DFT results

| Crystal | Space group | Method | Remark | Result |
|---|---|---|---|---|
| Li2SnTeO6 | Pnn2 | r2SCAN meta-GGA | signs depend on the cell's orientation | piezoelectric coefficient d15 0.6 pC/N; piezoelectric coefficient d24 7.6 pC/N; piezoelectric coefficient d31 -0.4 pC/N; piezoelectric coefficient d32 2.2 pC/N; piezoelectric coefficient d33 -1.6 pC/N |
| BaS3O9 | P21 | r2SCAN meta-GGA | signs depend on the cell's orientation | piezoelectric coefficient d14 1.0 pC/N; piezoelectric coefficient d16 -3.1 pC/N; piezoelectric coefficient d21 1.3 pC/N; piezoelectric coefficient d22 0.3 pC/N; piezoelectric coefficient d23 1.5 pC/N; piezoelectric coefficient d25 -2.5 pC/N |
| HgZn3S4 | Pmn21 | r2SCAN meta-GGA | signs depend on the cell's orientation | piezoelectric coefficient d15 -7.2 pC/N; piezoelectric coefficient d24 -7.2 pC/N; piezoelectric coefficient d31 -2.3 pC/N; piezoelectric coefficient d32 -2.4 pC/N; piezoelectric coefficient d33 3.7 pC/N |
| Mo2TeSe3 | P3m1 | r2SCAN+rVV10 and r2SCAN | signs depend on the cell's orientation | piezoelectric coefficient d15 -1.9 pC/N; piezoelectric coefficient d22 0.3 pC/N; piezoelectric coefficient d31 0.1 pC/N; piezoelectric coefficient d33 -3.4 pC/N |
| Ag2GeS3 | Cc | r2SCAN meta-GGA | signs depend on the cell's orientation | piezoelectric coefficient d31 -9.5 pC/N; piezoelectric coefficient d32 3.4 pC/N; piezoelectric coefficient d33 4.8 pC/N; piezoelectric coefficient d35 9.1 pC/N |
| CsSi(P2O7)F | #4 | r2SCAN meta-GGA | signs depend on the cell's orientation | piezoelectric coefficient d34 -15.4 pC/N; piezoelectric coefficient d36 -0.5 pC/N |
| RbSr(CO3)F | P-6m2 | r2SCAN meta-GGA | signs depend on the cell's orientation | piezoelectric coefficient d22 -1.0 pC/N |
| Y4C3 | #220 | r2SCAN meta-GGA | signs depend on the cell's orientation | piezoelectric coefficient d14 101 pC/N |
| BaSr3Zr4O12 | Pm | r2SCAN meta-GGA | signs depend on the cell's orientation | piezoelectric coefficient d11 -1.5 pC/N; piezoelectric coefficient d12 1.1 pC/N; piezoelectric coefficient d13 0.0 pC/N; piezoelectric coefficient d15 -0.6 pC/N; piezoelectric coefficient d24 0.4 pC/N; piezoelectric coefficient d26 -0.1 pC/N |
| CoW2Cl10 | Cc | r2SCAN+U+rVV10 and HSE06 | signs depend on the cell's orientation | piezoelectric coefficient d11 -0.3 pC/N; piezoelectric coefficient d12 -0.1 pC/N; piezoelectric coefficient d13 0.0 pC/N; piezoelectric coefficient d15 0.1 pC/N; piezoelectric coefficient d24 0.3 pC/N; piezoelectric coefficient d26 -0.5 pC/N |
| LiSiBO4 | #82 | r2SCAN meta-GGA | signs depend on the cell's orientation | piezoelectric coefficient d14 -2.0 pC/N; piezoelectric coefficient d15 2.0 pC/N; piezoelectric coefficient d31 0.1 pC/N; piezoelectric coefficient d36 -6.1 pC/N |
| Sr2BiAlS5 | #36 | r2SCAN meta-GGA | signs depend on the cell's orientation | piezoelectric coefficient d15 11.3 pC/N; piezoelectric coefficient d24 -1.9 pC/N; piezoelectric coefficient d31 0.8 pC/N; piezoelectric coefficient d32 0.6 pC/N; piezoelectric coefficient d33 0.3 pC/N |
| KAsSe2 | #9 | r2SCAN+rVV10 and r2SCAN | signs depend on the cell's orientation | piezoelectric coefficient d11 6.7 pC/N; piezoelectric coefficient d12 -3.8 pC/N; piezoelectric coefficient d13 0.9 pC/N; piezoelectric coefficient d15 -6.7 pC/N; piezoelectric coefficient d24 6.7 pC/N; piezoelectric coefficient d26 3.6 pC/N |
| FeZr2S4 | #8 | r2SCAN and PBEsol+U | signs depend on the cell's orientation | piezoelectric coefficient d11 4.2 pC/N; piezoelectric coefficient d12 -0.6 pC/N; piezoelectric coefficient d13 -2.7 pC/N; piezoelectric coefficient d15 2.5 pC/N; piezoelectric coefficient d24 3.3 pC/N; piezoelectric coefficient d26 -0.2 pC/N |
| NiGaCrO4 | #91 | r2SCAN+U and HSE06 | signs depend on the cell's orientation | piezoelectric coefficient d14 0.1 pC/N |
| Ba5Re3O15Br | #185 | r2SCAN meta-GGA | signs depend on the cell's orientation | piezoelectric coefficient d15 -10.4 pC/N; piezoelectric coefficient d31 2.8 pC/N; piezoelectric coefficient d33 -7.8 pC/N |
| Hf2Se3S3 | #6 | r2SCAN+rVV10 and r2SCAN | signs depend on the cell's orientation | piezoelectric coefficient d31 0.1 pC/N; piezoelectric coefficient d32 0.1 pC/N; piezoelectric coefficient d33 0.7 pC/N; piezoelectric coefficient d35 -0.4 pC/N |
| AgTaP2O6(P2O7) | #19 | r2SCAN meta-GGA | signs depend on the cell's orientation | piezoelectric coefficient d14 -7.4 pC/N; piezoelectric coefficient d25 -1.1 pC/N; piezoelectric coefficient d36 -3.4 pC/N |
| WMoSe3S | #187 | r2SCAN+rVV10 and r2SCAN | signs depend on the cell's orientation | piezoelectric coefficient d22 0.5 pC/N |
| gamma-silver sulfoiodide | - | r2SCAN meta-GGA | signs depend on the cell's orientation | piezoelectric coefficient d11 -5.8 pC/N; piezoelectric coefficient d14 14.7 pC/N; piezoelectric coefficient d15 -15.6 pC/N; piezoelectric coefficient d22 5.2 pC/N; piezoelectric coefficient d31 -1.5 pC/N; piezoelectric coefficient d33 7.1 pC/N |
| SbO2F | #9 | r2SCAN meta-GGA | signs depend on the cell's orientation | piezoelectric coefficient d11 1.0 pC/N; piezoelectric coefficient d12 -0.1 pC/N; piezoelectric coefficient d13 -0.3 pC/N; piezoelectric coefficient d15 -2.6 pC/N; piezoelectric coefficient d24 2.7 pC/N; piezoelectric coefficient d26 5.0 pC/N |
| PdSi3P2 | #1 | r2SCAN meta-GGA | signs depend on the cell's orientation | piezoelectric coefficient d21 1.5 pC/N; piezoelectric coefficient d22 -3.4 pC/N; piezoelectric coefficient d23 0.9 pC/N; piezoelectric coefficient d24 0.6 pC/N; piezoelectric coefficient d25 -1.2 pC/N; piezoelectric coefficient d26 2.1 pC/N |
| Cu3P11 | Cm | r2SCAN meta-GGA | signs depend on the cell's orientation | piezoelectric coefficient d31 -1.3 pC/N; piezoelectric coefficient d32 0.1 pC/N; piezoelectric coefficient d33 2.2 pC/N; piezoelectric coefficient d35 -0.6 pC/N |
| BiMoO4 | Pnc2 | r2SCAN+U and HSE06 | signs depend on the cell's orientation | piezoelectric coefficient d15 103 pC/N; piezoelectric coefficient d24 86.7 pC/N; piezoelectric coefficient d31 2.4 pC/N; piezoelectric coefficient d32 3.4 pC/N; piezoelectric coefficient d33 20.5 pC/N |